DFT results

Compound	Space group	Theory	Result
Co₂IrZr₂	Immm	r²SCAN	log moment slope with log volume 8.01; hydrostatic bulk modulus 179 GPa
AuPdRhTi	Pmmm	r²SCAN	elastic constant (C44) 114 GPa; elastic constant (C55) 122 GPa; elastic constant (C66) 136 GPa